Calculated properties

HSE06 gives CsCdBrCl2 in P4/mmm a calculated minimum direct band gap of 3.21 eV and a calculated Eg^SOC of 2.55 eV.

r2SCAN predicts that ThPtAl4Ge2 in R-3m has a PDOS(EF) of thorium 6d orbitals per eV per atom of Th of 0.68, a PDOS(EF) of thorium 5f orbitals per eV per atom of Th of 0.28, a PDOS(EF) of platinum 5d orbitals per eV per atom of Pt of 0.072, a PDOS(EF) of aluminum 3p orbitals per eV per atom of Al of 0.14, a PDOS(EF) of germanium 4s orbitals per eV per atom of Ge of 0.022 and a PDOS(EF) of germanium 4p orbitals per eV per atom of Ge of 0.16.

r2SCAN predicts that Ni14PtCu in Amm2 has a minimum Ni–Ni interatomic distance of 2.44 Å and a shortest Pt–Cu bond length of 2.49 Å.

r2SCAN+rVV10 and r2SCAN gives BaSr3Sb2O in I4mm a maximum thickness-shear electromechanical coupling coefficient k² of 5.9 %, a maximum effective transverse piezoelectric coefficient e31,f of 0.49 C/m² and a max. energy harvesting FoM of 1.5 GPa.